| compound | space group | system | functional | result |
|---|---|---|---|---|
| A-type Tm2SiO5 | - | at T = 600 K | r2SCAN | κL ∥ a (within one 100 nm grain) 1.4 W/m·K; phonon thermal conductivity in the b direction inside one 100 nm grain 2.1 W/m·K; phonon thermal conductivity in the c direction inside one 100 nm grain 2.0 W/m·K |
| Nb2WIrO8 | Imm2 | - | PET-OMat-S (machine-learned potential) | average volume per atom 12.0 Å³ per atom |
| Zr2TiPd4Sb4 | No. 121 | - | r²SCAN shifted to the HSE06 gap | calculated absorption onset energy minus bandgap 0.65 eV; direct optical absorption onset E_onset at 10 μm⁻¹ 1.63 eV; absorption coefficient at 589 nm from direct transitions 59 per μm; photovoltaic efficiency limit of a 0.5 μm film from direct optical transitions 15.1 % |
| Ba3PdIn3Sn2 | No. 189 | 119Sn Mössbauer resonance | r2SCAN | tin isomer shift referenced to SnO2 or CaSnO3 2.19 mm/s; QS(Sn) 2.56 mm/s; electric field gradient Vzz at Sn -30.9 ×10²¹ V/m²; EFG asymmetry parameter η at the Sn site 0.00 |
| C10H7NO2 | No. 2 | - | r²SCAN+rVV10 | m*_DOS (electrons) 5.6 m_e; conduction-band effective DOS at room temperature 3.3e+20 cm^-3; gap to the next-higher conduction band 0.08 eV; hole effective mass 7.3 m_e; hole DOS effective mass 6.4 m_e; effective DOS Nv (T = 300 K) 4e+20 cm^-3 |
| CuB2S4O16 | No. 2 | - | r2SCAN | modulus of rigidity 20.0 GPa; modulus of elasticity 49.3 GPa; Poisson coefficient 0.23; volumetric mass density 2.84 g cm⁻³; K 25.4 GPa; universal anisotropy factor AU 3.4 |
| Ca2AgZnN | No. 11 | - | r2SCAN | ε1 at 633 nm 0.70; imaginary dielectric function ε2(633 nm) 8.5 |
| Ti2VPt | P42/mmc | - | r2SCAN | unscreened intraband plasma energy 3.31 eV; minimum unscreened plasma energy over polarizations 2.45 eV; lowest bulk plasmon energy 13.56 eV; plasmonic quality factor −ε1/ε2 at 633 nm 0.43; solar absorptance at zero transmittance 35 %; daylight transmittance of a 10 nm film 18 % |
| NdCu2Ge2 | No. 139 | - | r2SCAN | average volume per atom 17.4 Å³ per atom |
| CaRhIrP2 | No. 12 | - | r2SCAN | orbital-resolved DOS at EF for Ca 3d (eV⁻¹ per Ca atom) 0.28; orbital-resolved DOS at EF for Rh 4d (eV⁻¹ per Rh atom) 0.46; orbital-resolved DOS at EF for Ir 5d (eV⁻¹ per Ir atom) 0.36; orbital-resolved DOS at EF for P 3p (eV⁻¹ per P atom) 0.28 |
| Y2BiO2 | No. 139 | - | r2SCAN | plasma frequency ωp 4.80 eV; rms electron group velocity at EF 12.3 ×10⁵ m/s; λ × ρ0 26.3 ×10⁻¹⁶ Ω m²; smallest intraband plasma frequency 0.29 eV; largest intraband plasma frequency 5.87 eV; figure of merit ρλ along the optimal transport axis 17.5 ×10⁻¹⁶ Ω m² |
| Ba3Nb5O15 | P4/mbm | (110) surface | r2SCAN | specific surface energy 1.02 J/m2 |
| BaCo(SeO3)2 | No. 62 | - | r²SCAN+U | root mean square displacement (RMSD) of Ba along the crystallographic a axis at 298 K 0.097 angstrom; root-mean-square displacement of barium atoms along b at 298 K 0.099 angstrom; √⟨u_c²⟩ of Ba at 298 K 0.124 angstrom; root mean square displacement (RMSD) of Co along the crystallographic a axis at 298 K 0.086 angstrom; root-mean-square displacement of cobalt atoms along b at 298 K 0.083 angstrom; √⟨u_c²⟩ of Co at 298 K 0.094 angstrom |
| InGaAlSb3 | No. 20 | - | PET-OMAD-S+D3(BJ) (machine-learned potential) | Debye temperature (elastic) 226.4 K |
| geikielite (MgTiO3) | No. 148 | Ti vacancy defect (Vac_Ti), in the growth regime where the defect forms most readily | r²SCAN with HSE06 band edges | energy of defect formation with the Fermi level at the gap centre 5.30 eV |
| AgZn3InS5 | No. 1 | - | r2SCAN | calculated electronic band gap 1.74 eV |
| Lu3BiO3 | C2/m | - | r2SCAN | E above hull 45 meV/atom; cohesive energy 6.37 eV/atom; volumetric mass density 10.52 g cm⁻³; formation energy per atom including spin-orbit coupling -2.959 eV/atom |
| Ni7Cu | No. 225 | - | r2SCAN | magnetic moment per atom 0.58 μB/atom |
| Rb2YPuO6 | No. 225 | - | r²SCAN+U | highest NQR transition frequency for O 0.972 MHz |
| SrRuSn2 | P21/m | - | r2SCAN | elastic modulus c46 5.0 GPa |
| MgHfAuZn | No. 216 | - | r2SCAN | avg. Bader vol. (Mg) 5.7 Å³; avg. Bader vol. (Hf) 15.2 Å³; avg. Bader vol. (Au) 29.7 Å³; avg. Bader vol. (Zn) 20.4 Å³ |
| Al2CO | No. 166 | at T = 300 K | r2SCAN | κL ∥ a (within one 100 nm grain) 12 W/m·K; phonon thermal conductivity in the b direction inside one 100 nm grain 12 W/m·K; phonon thermal conductivity in the c direction inside one 100 nm grain 11 W/m·K |
| CuCdMnPtO6 | Pmma | - | r²SCAN+rVV10 | incompressibility 208 GPa |
| Ti3Fe2N2 | I4/mmm | - | r2SCAN | maximum local moment m_max 1.63 μ_B; magnetic polarization J 0.00 T; absolute value of the spin polarization at EF 0.00 % |